DFT results

Mo9O26 (space group P2/c)
functional: r²SCAN+U
formation energy relative to the convex hull: 0.0 meV per atom
mass density: 4.24 g/cm3

RhIn3Rb3O8 (space group R-3m)
functional: r2SCAN
formation energy relative to the convex hull: 16 meV per atom
energy of cohesion: 4.09 eV atom⁻¹
mass density: 5.79 g/cm3

Mg2Ga2Se5 (space group P-3m1)
functional: r²SCAN+rVV10
formation energy relative to the convex hull: 8 meV per atom
energy of cohesion: 3.62 eV atom⁻¹
mass density: 4.64 g/cm3

GaInZnSe2S2 (space group C2)
functional: r2SCAN
formation energy relative to the convex hull: 18 meV per atom
energy of cohesion: 3.33 eV atom⁻¹
mass density: 4.59 g/cm3